Formula & Symmetry & Theory & Splitting between the top valence band and the next same-spin band [eV] \\
\hline
Ca2AcRuO6 & Pc & r²SCAN & 0.00 \\
UAuFrTe$_3$ & No. 63 & r2SCAN+rVV10 & 0.00 \\
CsCoHfS3 & P21/m & r²SCAN & 0.40 \\
γ-NiB$_4$O$_7$ & - & r2SCAN+U & 0.00 \\